Calculated properties

| Formula | Symmetry | Method | Enthalpy of formation [eV atom⁻¹] |
|---|---|---|---|
| IrTi3N | No. 63 | DFT-PBEsol | -1.2 |